Calculated properties

PBEsol0 gives BeCd3S4 [I-42m] a calculated smallest direct gap of 3.241 eV.
r2SCAN meta-GGA predicts that Am3Si4 [Immm] has a sizes of spin moments (with spin-orbit coupling, Am) of 6.18 μB and a net spin moment (with spin-orbit coupling) of 7.51 μB per formula unit.
r²SCAN+rVV10 predicts that SrLa2Te4 [I-42d] (at 600 K) has a frequency below which heat is carried (50%) of 40 cm-1 and a frequency below which heat is carried (90%) of 107 cm-1.
r²SCAN+rVV10 predicts that BiCuSnTe3 [P21/m] has a nearest neighbours (Cu–Cu) of 2.49 Å, a nearest neighbours (Cu–Te) of 2.58 Å, a nearest neighbours (Sn–Te) of 3.02 Å and a nearest neighbours (Bi–Te) of 3.03 Å.
r2SCAN meta-GGA predicts that X1-Er2SiO5 has a mean on site force constant (Er) of 247 N/m, a mean on site force constant (Si) of 743 N/m and a mean on site force constant (O) of 272 N/m.
HSE06 + spin-orbit coupling gives p-type carriers in Ag2CdGeTe4 [I-4] a highest power factor over relaxation time (300 K) of 5.1 ×10¹⁰ W/(m K² s), a highest power factor over relaxation time (600 K) of 16 ×10¹⁰ W/(m K² s) and a highest power factor over relaxation time (900 K) of 30 ×10¹⁰ W/(m K² s).
r²SCAN+rVV10 gives P63/mmc C(0001) on I41/amd YVO4(100) a shortest distance across of 2.78 Å and an interface dipole of -0.394 eV.
r2SCAN meta-GGA predicts that Sr3Mg4In2 [C2/m] has a resistivity times mean free path along worst axis of 41.1 ×10⁻¹⁶ Ω m².
HSE06 hybrid DFT predicts that indium on the cadmium site in ordered Cd0.5Zn0.5Se [R3m] has a transition level above valence band (+1/0) of 1.71 eV and a transition level below conduction band (+1/0) of 0.02 eV.
r2SCAN meta-GGA predicts that Nb2Ir2GaSb [I-42d] (at 600 K) has a median free path (heat carriers) of 43 nm, a median speed (heat carriers) of 2.5 km/s and a median lifetime (heat carriers) of 13 ps.
r²SCAN+rVV10 gives FrRbTl2Cl8 [I-4] a mean Bader basin volume (Fr) of 41.0 Å³, a mean Bader basin volume (Rb) of 28.1 Å³, a mean Bader basin volume (Tl) of 20.9 Å³ and a mean Bader basin volume (Cl) of 34.7 Å³.
r²SCAN+U gives Ra2Cu(OH)6 [P21/c] a nearest neighbours (O–H) of 0.97 Å, a nearest neighbours (Cu–O) of 1.96 Å and a nearest neighbours (Ra–O) of 2.74 Å.
r²SCAN with HSE06 band edges predicts that erbium on the tin site in chalcopyrite BeSnAs2 [I-42d] (in the growth that favours it most) has a formation energy with Fermi level at valence band top (charge +1) of 3.15 eV, a formation energy with Fermi level at valence band top (charge 0) of 2.39 eV and a formation energy with Fermi level at valence band top (charge -1) of 2.42 eV.
r²SCAN shifted to the HSE06 gap predicts that β-YF3-type SmF3 (remark: 4f levels left out) has an onset of direct absorption at 1 per μm of 10.26 eV, a calculated onset above band gap of 0.07 eV, an onset of direct absorption at 10 per μm of 10.53 eV, a direct absorption at 589 nm of 0.00 per μm and an efficiency of an ideal solar cell 0.5 μm thick by direct absorption of 0.0 %.
r²SCAN+rVV10 gives RbNbOBr2Cl2 [C2] a calculated band gap of 2.26 eV.
r2SCAN meta-GGA gives CaCTeO5 [Pbca] a shear modulus of 32.7 GPa, a Young's modulus of 83.3 GPa, a Poisson ratio of 0.27, a density of 4.20 g/cm³, a hydrostatic bulk modulus of 57.8 GPa and a universal anisotropy index of 0.70. When CaCTeO5 (Pbca) is measured, the density is 4.171 g/cm³ (mroseite, X-ray density).